15R-CSi (space group R3m), Mo substituting for Si (Mo_{Si}) (site 5 of 5), 20% Mo-doped by PBEsol+DMFT => maximum long-time d-shell magnetic moment in the paramagnetic phase 0.120 μB, largest instantaneous d-shell magnetic moment 1.743 μB
BeMn3Se4 (space group P-43m) by PBEsol+DMFT (remark: not the ground state) => maximum long-time d-shell magnetic moment in the paramagnetic phase 4.811 μB, largest instantaneous d-shell magnetic moment 4.831 μB
Co4Fe3Ni (space group P-4m2), at p = 6 GPa by PBEsol+DMFT => maximum long-time d-shell magnetic moment in the paramagnetic phase 1.549 μB, largest instantaneous d-shell magnetic moment 2.255 μB, quasiparticle mass enhancement 2.581
Fe3PtNi4 (space group C2/m), -1.5% biaxial strain in the (010) plane by PBEsol+DMFT => maximum long-time d-shell magnetic moment in the paramagnetic phase 2.320 μB, largest instantaneous d-shell magnetic moment 2.631 μB
K2PtCl6-type Br6K2Ru by PBEsol+DMFT => maximum long-time d-shell magnetic moment in the paramagnetic phase 1.752 μB, largest instantaneous d-shell magnetic moment 2.147 μB
Mg3MoN4 (space group Pmn21) by PBEsol+DMFT => maximum long-time d-shell magnetic moment in the paramagnetic phase 0.029 μB, largest instantaneous d-shell magnetic moment 1.648 μB
TiCu2Al (space group P63/mmc) by PBEsol+DMFT => maximum long-time d-shell magnetic moment in the paramagnetic phase 0.169 μB, largest instantaneous d-shell magnetic moment 1.670 μB, quasiparticle mass enhancement 1.153
As2CoLaNi (space group I-4m2) by PBEsol+DMFT => maximum long-time d-shell magnetic moment in the paramagnetic phase 0.463 μB, largest instantaneous d-shell magnetic moment 1.423 μB, quasiparticle mass enhancement 1.604
FeB4O7 (space group Cmcm), Mn substituting for Fe, 1 in 4 by PBEsol+DMFT => maximum long-time d-shell magnetic moment in the paramagnetic phase 4.858 μB, largest instantaneous d-shell magnetic moment 4.872 μB
TiIr2In (space group P4/mmm), on the lattice of ScIr2In by PBEsol+DMFT => maximum long-time d-shell magnetic moment in the paramagnetic phase 0.194 μB, largest instantaneous d-shell magnetic moment 1.531 μB, quasiparticle mass enhancement 1.136
Fe4MoV5 (space group P4/mmm) by PBEsol+DMFT => maximum long-time d-shell magnetic moment in the paramagnetic phase 0.697 μB, largest instantaneous d-shell magnetic moment 1.877 μB, quasiparticle mass enhancement 1.713
Y2MnZrS6 (space group R3), neutral S interstitial, 30-atom cell by PBEsol+DMFT => maximum long-time d-shell magnetic moment in the paramagnetic phase 4.750 μB, largest instantaneous d-shell magnetic moment 4.777 μB